Simulation summary

r2SCAN+rVV10 run on trigonal TiSeTe in P3̄m1 finished: D(E) averaged from about 0.2 eV below to about 0.2 eV above EF = 0.402 states/eV per atom
HSE06 run on cubic InPd₃ in Pm3̄m, +1.6% [110] uniaxial strain finished: D(E) averaged from about 0.2 eV below to about 0.2 eV above EF = 0.468 states/eV per atom, average electron speed at the Fermi level = 5.509 10⁵ m/s, E_strained − E_unstrained = 0.949 meV per atom, uniaxial stress σ (positive in tension) = 1.256 GPa
PBEsol run on hexagonal MnMg₆As₂ in P6̄2m, +0.75% [0001] uniaxial strain finished: D(E) averaged from about 0.2 eV below to about 0.2 eV above EF = 0.597 states/eV per atom, near-EF spin polarization = -49.54 %, maximum atom-resolved spin moment = 3.400 μ_B, E_MAE (easy axis > 0) = 0.000 meV per atom, volumetric magnetocrystalline anisotropy Kmc (positive for easy axis, negative for easy plane) = -0.001 MJ/m³, orbital moment m_orb of the most strongly magnetic element = 0.032 μ_B
LDA run on trigonal Mn₃LiS₄F₂ in P3̄m1 finished: D(E) averaged from about 0.2 eV below to about 0.2 eV above EF = 0.397 states/eV per atom, near-EF spin polarization = 65.00 %, maximum atom-resolved spin moment = 4.205 μ_B
HISS+SOC run on tetragonal Al₃ZnRu₂ (101) in P4/mmm, 5.8 Å slab finished: D(E) averaged from about 0.2 eV below to about 0.2 eV above EF = 0.377 states/eV per atom
HSE06 run on tetragonal Rh₂AlSi in P4/mmm finished: D(E) averaged from about 0.2 eV below to about 0.2 eV above EF = 0.234 states/eV per atom, average electron speed at the Fermi level = 7.584 10⁵ m/s
revTPSS run on monoclinic VNbB₈ in C2/m finished: D(E) averaged from about 0.2 eV below to about 0.2 eV above EF = 0.312 states/eV per atom
r2SCAN+D3(BJ) run on hexagonal AuLaAs in P6₃/mmc finished: D(E) averaged from about 0.2 eV below to about 0.2 eV above EF = 0.776 states/eV per atom
OFR2 run on tetragonal indium monoselenide in I4/mmm, (001) biaxial strain, ε∥ = +1%, ε⊥ = 0 finished: D(E) averaged from about 0.2 eV below to about 0.2 eV above EF = 0.095 states/eV per atom, E_strained − E_unstrained = 1.807 meV per atom, average in-plane stress (tensile positive) = 1.305 GPa
r2SCAN run on trigonal ZnEu₂H₆ in P3̄m1 finished: D(E) averaged from about 0.2 eV below to about 0.2 eV above EF = 0.040 states/eV per atom, near-EF spin polarization = 78.92 %, maximum atom-resolved spin moment = 6.550 μ_B
r2SCAN run on cubic SnZnRhIr in F4̄3m finished: D(E) averaged from about 0.2 eV below to about 0.2 eV above EF = 0.513 states/eV per atom, average electron speed at the Fermi level = 4.068 10⁵ m/s, direction-averaged Drude plasma frequency = 4.966 eV, direction-averaged ρλ = 14.60 10⁻¹⁶ Ω m²
HSE12s+SOC run on tetragonal Al₂CuPt₃ (110) in P4/mmm, 4.0 Å slab (remark: doubtful) finished: D(E) averaged from about 0.2 eV below to about 0.2 eV above EF = 0.285 states/eV per atom
optPBE-vdW run on tetragonal Cu₂AgI₄ in P4̄2m, ε_biax = -2.4% in the (001) plane (remark: doubtful: the average over energy may be far from the value at the Fermi level itself, and can even change the other way) finished: D(E) averaged from about 0.2 eV below to about 0.2 eV above EF = 0.759 states/eV per atom
PBEsol run on MnP-type palladium monosilicide, ε_biax = -2.4% in the (100) plane finished: D(E) averaged from about 0.2 eV below to about 0.2 eV above EF = 0.271 states/eV per atom, average in-plane stress (tensile positive) = -5.639 GPa
LDA run on ScHfAu4Si2 in Amm2 finished: D(E) averaged from about 0.2 eV below to about 0.2 eV above EF = 0.313 states/eV per atom
r2SCAN run on trigonal TaCs₂Br₆ (0001) in P3̄m1, 6.3 Å slab finished: D(E) averaged from about 0.2 eV below to about 0.2 eV above EF = 1.236 states/eV per atom